According to PET-OMat-S (machine-learned potential), CaYS2 (C2/m) has a conventional cell volume of 175.9 Å³ and a number of atoms in the cell of 8.
According to r²SCAN, NaFe2GeN (Cmcm, orthorhombic) has a conventional cell volume of 277.6 Å³, a number of atoms in the cell of 20 and a volume per atom of 13.88 Å³.
At the optPBE-vdW level, CuAgS2C2O6F6 (R3, rhombohedral) shows a conventional cell volume (hexagonal axes) of 736.5 Å³ and a number of atoms in the cell of 54.
At the LDA level, Ca3MgF8 (Pm-3m, cubic) shows a conventional cell volume (12 atoms) of 143.2 Å³ and a volume per atom of 11.93 Å³.
At the r²SCAN level, Ti2ReC3 (P63/mmc, hexagonal) shows a conventional cell volume of 119.9 Å³ and a number of formula units Z of 2.
At the MACE-MPA-0+D3(BJ) (machine-learned potential) level, SrH4O3 (Pmc21, orthorhombic) shows a conventional cell volume (Z = 2) of 151.5 Å³ and a volume per atom of 9.468 Å³.
At the PBEsol level, ZnGeSi2N4 (I-4, tetragonal) shows a conventional cell volume (Z = 2) of 179.6 Å³.
According to r²SCAN+rVV10, BiSbOS2 (P4/nmm) has a conventional cell volume (10 atoms) of 207.3 Å³ and a volume per atom of 20.73 Å³.
According to PBEsol, wurtzite HgS has a conventional cell volume (4 atoms) of 102.5 Å³.
According to HSE06, Ca2CdAs2 (Pnma, orthorhombic) has a conventional cell volume of 516.2 Å³ and a number of atoms in the cell of 20.
According to r²SCAN, SnGe2Se3 (Cm, monoclinic) has a conventional cell volume (Z = 2) of 302.1 Å³ and a volume per atom of 25.18 Å³.
At the PET-OMat-S (machine-learned potential) level, Lu3NiGa2Al3 (P-62m, hexagonal) shows a conventional cell volume (Z = 1) of 167.5 Å³.
According to PBEsol, Sc4MgHfOs4 (P4/m, tetragonal) has a conventional cell volume of 170.6 Å³, a number of atoms in the cell of 10 and a volume per atom of 17.06 Å³.
According to PBEsol, InGaAsSb (P2221, orthorhombic) has a conventional cell volume of 227.2 Å³, a number of formula units Z of 2 and a volume per atom of 28.40 Å³.
At the PBEsol level, CdTe (P63/mmc, hexagonal) shows a conventional cell volume of 109.6 Å³ and a number of formula units Z of 2.
According to HISS, In3AlSbPAs2 (Cm, monoclinic) has a conventional cell volume of 435.8 Å³ and a number of formula units Z of 2.
According to PBEsol, LuCuSrSe3 (Cmcm, orthorhombic) has a conventional cell volume of 547.8 Å³ and a number of formula units Z of 4.
At the PBEsol level, W4PdGaS8 (F-43m, cubic) shows a conventional cell volume of 999.1 Å³ and a number of atoms in the cell of 56.
According to HSE06, La4Al3GaO12 (P-1, triclinic) has a conventional cell volume of 221.2 Å³, a number of atoms in the cell of 20 and a volume per atom of 11.06 Å³.
At the HSE06 level, FeAg2Cu (P4/mmm, tetragonal) shows a conventional cell volume (Z = 1) of 61.97 Å³.
At the r²SCAN+rVV10 level, C10H14O4Pt (P-1, triclinic) shows a conventional cell volume of 260.9 Å³ and a number of formula units Z of 1.
According to WC, MoSn (P63mc, hexagonal) has a conventional cell volume (Z = 4) of 179.3 Å³ and a volume per atom of 22.41 Å³.
At the r²SCAN level, CuBSeS (Pna21, orthorhombic) shows a conventional cell volume (16 atoms) of 246.7 Å³.
At the r²SCAN+D3(BJ) level, Sn3S2Se4 (P-3m1, trigonal) shows a conventional cell volume of 226.4 Å³, a number of atoms in the cell of 9 and a volume per atom of 25.16 Å³.
According to MACE-MPA-0 (machine-learned potential), Ge3Si3N8 (P-6, hexagonal) has a conventional cell volume of 162.0 Å³ and a number of formula units Z of 1.
According to r²SCAN, Li2Si2O5 (Pbcn, orthorhombic) has a conventional cell volume of 396.7 Å³ and a number of atoms in the cell of 36.
According to r²SCAN, BaCu2S4 (P42/mnm, tetragonal) has a conventional cell volume of 308.0 Å³, a number of formula units Z of 2 and a volume per atom of 22.00 Å³.
According to PBEsol, Al3PAsSb (P3m1) has a conventional cell volume (Z = 1) of 143.8 Å³.
According to r²SCAN+rVV10, RbLiSc2O4 (P63/mmc, hexagonal) has a conventional cell volume of 194.9 Å³ and a number of formula units Z of 2.
At the PBE level, La2CuNSe2 (Ibam, orthorhombic) shows a conventional cell volume (24 atoms) of 590.9 Å³.
At the SCAN level, Ga3SbTe2 (P-3m1, trigonal) shows a conventional cell volume of 146.1 Å³, a number of atoms in the cell of 6 and a volume per atom of 24.35 Å³.
According to GFN1-xTB (tight binding), GaAl3As3Sb (R3m, rhombohedral) has a conventional cell volume (hexagonal axes) of 556.2 Å³ and a number of formula units Z of 3.